Computed values

formula	symmetry	method	vibrational contribution to the free energy at 50 K [meV atom⁻¹]	vibrational contribution to the free energy at 100 K [meV atom⁻¹]	vibrational contribution to the free energy at 200 K [meV atom⁻¹]	vibrational contribution to the free energy at 298 K [meV atom⁻¹]	vibrational contribution to the free energy at 600 K [meV atom⁻¹]	vibrational contribution to the free energy at 1000 K [meV atom⁻¹]
CdP2Sn chalcopyrite	-	r2SCAN+rVV10	37	32	13	-16	-147	-379
intermetallic Mn2CoGa	#44	DFT-r2SCAN	35	33	18	-8	-128	-347
O3-NiO2	-	r2SCAN+U+rVV10	89	89	84	75	15	-117